First-principles data

BLYP run on InGaZnO4 [R3m] finished: unit cell volume (hexagonal axes, Z = 3) = 265.4 Å³, volume per atom = 12.64 Å³
r2SCAN+rVV10 run on ScHf3(CN2)3N3 [P2_1] finished: unit cell volume (32 atoms) = 418.9 Å³, volume per atom = 13.09 Å³
r2SCAN meta-GGA run on NaBiTi2O6 [P4mm] (remark: doubtful: it relaxed to a cell whose proportions differ from the given one's by over 8%) finished: cell volume = 124.2 Å³, number of atoms in the cell = 10
HSE06 hybrid DFT run on Cs2Cu2SnTe4 [C222] finished: unit cell volume = 627.6 Å³, number of formula units Z = 2
DFT (PBEsol) run on hcp Sr [P6_3/mmc] finished: cell volume V = 104.5 Å³, number of atoms in the cell = 2
r2SCAN+rVV10 run on Pd5IrTe4 [C2] finished: cell volume (Z = 2) = 418.2 Å³
r2SCAN meta-GGA run on Ag2HgGeSSe3 [Cm] finished: volume of the conventional unit cell (16 atoms) = 409.1 Å³
r2SCAN meta-GGA run on SnAl2 [P6_222] finished: volume of the conventional unit cell = 180.3 Å³, number of atoms in the cell = 9, volume per atom = 20.04 Å³
PET-OMat-S (machine-learned potential) run on chalcopyrite CuInSe2 finished: unit cell volume = 405.8 Å³, number of formula units Z = 4
r2SCAN meta-GGA run on LaPdF7 [P2_1/c] finished: conventional cell volume (Z = 4) = 556.6 Å³, volume per atom = 15.46 Å³
DFT (PBEsol) run on VAl [Cmcm] finished: cell volume = 112.6 Å³, number of atoms in the cell = 8, volume per atom = 14.07 Å³
r2SCAN meta-GGA run on Hf2Ni8Be9 [R-3m] finished: volume of the conventional unit cell (hexagonal axes, Z = 3) = 578.0 Å³, volume per atom = 10.14 Å³